Computed values

At the r2SCAN with HSE06 band edges level, Ag vacancy in KAgO (I4/mmm) shows a number of unpaired electrons in the +1 charge state of 0.00, a number of unpaired electrons in the 0 charge state of 1 and a number of unpaired electrons in the -1 charge state of 0.00.